CoTe (space group P63/mmc) was studied in DFT (PBEsol), where its cell volume equals 66.86 Å³ and its number of atoms in the cell equals 4.
the iron gallium selenide FeGa₂Se₄ (space group I4̄2m, tetragonal) was studied in PET-OMat-S (machine-learned potential), where its cell volume (Z = 2) equals 347.9 Å³.
Within HSE06+D3, GeO₂ (space group Pmmn, orthorhombic) is found to have a cell volume (6 atoms) of 60.96 Å³ and a volume per atom of 10.16 Å³.
Within DFT-LDA, Pb₅S₂Se₂Te (space group R3m, rhombohedral) is found to have a cell volume (hexagonal axes) of 807.7 Å³ and a number of formula units Z of 3.
TiRuAl₂ intermetallic (space group P4/mmm, tetragonal) was studied in r2SCAN meta-GGA, where its cell volume (Z = 1) equals 59.30 Å³.
COTe (space group R3m, rhombohedral) was studied in PET-OMat-S+D3(BJ) (machine-learned potential), where its cell volume (hexagonal axes, 9 atoms) equals 238.4 Å³.
cubic KNbO₃ was studied in SevenNet-l3i5 (machine-learned potential), where its cell volume equals 66.76 Å³ and its number of atoms in the cell equals 5.
Ti5Nb (space group P6/mmm) was studied in HSE06 hybrid DFT, where its cell volume (6 atoms) equals 102.9 Å³ and its volume per atom equals 17.15 Å³.
the lanthanum rhodium nitride La₂RhN₃ (space group Immm, orthorhombic) was studied in r2SCAN meta-GGA, where its cell volume (12 atoms) equals 185.3 Å³.
KHTe (space group P1, triclinic) was studied in PET-MAD-S 1.6+D3(BJ) (machine-learned potential) (remark: doubtful), where its cell volume (6 atoms) equals 169.7 Å³.
the magnesium platinum germanide Mg₂Pt₅Ge (space group Cmmm, orthorhombic) was studied in r2SCAN meta-GGA, where its cell volume equals 241.0 Å³ and its number of atoms in the cell equals 16.
Within PET-OMAD-S (machine-learned potential), the zirconium gallium nitride Zr₂GaN (space group Cm, monoclinic) is found to have a cell volume of 126.2 Å³ and a number of formula units Z of 2.